Simulation summary

[r²SCAN+rVV10] Rb₂Au₃ (Immm, #71): unit-cell volume (10 atoms) = 283.7 Å³